Within HSE06+D3(BJ), 4H-SnS2 (P63mc, no. 186) (shear strain of +2.25% between the [1-100] and [0001] directions) is found to have a calculated smallest direct gap of 2.408 eV. In experiments on unstrained SnS2 (CdI2 type, P-3m1), the smallest direct gap is 2.88 eV (single crystal, forbidden direct transitions, optical absorption).